Simulation summary

r2SCAN+U run on CaLaMnFeO6 [Pc] finished: La quadrupolar coupling constant C_Q (absolute value) = 47.5 MHz, highest-frequency La NQR line = 9.89 MHz, V_zz(Mn) = -0.157 ×10²¹ V/m², (V_xx − V_yy)/V_zz at the Mn site = 0.81, Mn quadrupolar coupling constant C_Q (absolute value) = 1.25 MHz, highest-frequency Mn NQR line = 0.342 MHz
r2SCAN run on CaSc3Zn4 [P4/mmm] finished: Zn quadrupolar coupling constant C_Q (absolute value) = 3.21 MHz, highest-frequency Zn NQR line = 0.885 MHz
r2SCAN run on Au4GaSn2Sb [P2/m] finished: Sb quadrupolar coupling constant C_Q (absolute value) = 58.2 MHz, highest-frequency Sb NQR line = 16.3 MHz
r2SCAN run on RbLiSiH6 [P312] finished: Li quadrupolar coupling constant C_Q (absolute value) = 0.042 MHz, highest-frequency Li NQR line = 0.021 MHz, V_zz(Si) = 0.086 ×10²¹ V/m², (V_xx − V_yy)/V_zz at the Si site = 0.00, V_zz(H) = 0.91 ×10²¹ V/m², (V_xx − V_yy)/V_zz at the H site = 0.33
r2SCAN+rVV10 run on Cs2NbSe2S [C2/m] finished: S quadrupolar coupling constant C_Q (absolute value) = 3.51 MHz, highest-frequency S NQR line = 1.78 MHz
r2SCAN run on Sc2InSn2 [P4/mbm] finished: In quadrupolar coupling constant C_Q (absolute value) = 60.6 MHz, highest-frequency In NQR line = 10.1 MHz, V_zz(Sn) = -16.7 ×10²¹ V/m², (V_xx − V_yy)/V_zz at the Sn site = 0.10
r2SCAN run on Ba2LuBiO6 [R-3] finished: Lu quadrupolar coupling constant C_Q (absolute value) = 133 MHz, highest-frequency Lu NQR line = 28.5 MHz, V_zz(Bi) = 0.67 ×10²¹ V/m², (V_xx − V_yy)/V_zz at the Bi site = 0.00, Bi quadrupolar coupling constant C_Q (absolute value) = 6.81 MHz, highest-frequency Bi NQR line = 1.14 MHz
r2SCAN run on Zr4CoCu [P4/mcc] finished: Co quadrupolar coupling constant C_Q (absolute value) = 25.5 MHz, highest-frequency Co NQR line = 5.46 MHz, V_zz(Cu) = 0.66 ×10²¹ V/m², (V_xx − V_yy)/V_zz at the Cu site = 0.00, Cu quadrupolar coupling constant C_Q (absolute value) = 3.49 MHz, highest-frequency Cu NQR line = 1.74 MHz
r2SCAN run on potassium aurate(III) [Pmmm] finished: O quadrupolar coupling constant C_Q (absolute value) = 9.12 MHz, highest-frequency O NQR line = 2.67 MHz
r2SCAN run on MgGe(SO4)3 [R3c] finished: Ge quadrupolar coupling constant C_Q (absolute value) = 4.35 MHz, highest-frequency Ge NQR line = 0.724 MHz, V_zz(S) = -4.42 ×10²¹ V/m², (V_xx − V_yy)/V_zz at the S site = 0.35, S quadrupolar coupling constant C_Q (absolute value) = 7.42 MHz, highest-frequency S NQR line = 3.79 MHz
r2SCAN run on Zr6Sb2As [Amm2] finished: As quadrupolar coupling constant C_Q (absolute value) = 46.8 MHz, highest-frequency As NQR line = 23.4 MHz
r2SCAN run on Ca2ZnAl7 [P-4m2] finished: Zn quadrupolar coupling constant C_Q (absolute value) = 8.08 MHz, highest-frequency Zn NQR line = 2.42 MHz
r2SCAN run on LaNiPdSnSb [P4/nmm] finished: Ni quadrupolar coupling constant C_Q (absolute value) = 4.10 MHz, highest-frequency Ni NQR line = 2.05 MHz, V_zz(Sn) = -13.0 ×10²¹ V/m², (V_xx − V_yy)/V_zz at the Sn site = 0.00, V_zz(Sb) = 2.46 ×10²¹ V/m², (V_xx − V_yy)/V_zz at the Sb site = 0.00
r2SCAN run on BaHo2ZnO5 [Pnma] finished: Zn quadrupolar coupling constant C_Q (absolute value) = 13.8 MHz, highest-frequency Zn NQR line = 4.12 MHz
r2SCAN run on Nb2Pd [Fmmm] finished: Pd quadrupolar coupling constant C_Q (absolute value) = 46.6 MHz, highest-frequency Pd NQR line = 14.0 MHz
r2SCAN+U run on MgNiP2O7 [C2] finished: Ni quadrupolar coupling constant C_Q (absolute value) = 14.0 MHz, highest-frequency Ni NQR line = 7.02 MHz, V_zz(P) = 6.64 ×10²¹ V/m², (V_xx − V_yy)/V_zz at the P site = 0.02